Calculated properties

| compound | space group | method | theoretical VBM–CBM gap [eV] |
|---|---|---|---|
| ordered Hf0.5Ti0.5NiW | Imm2 | HSE12s | 0.00 |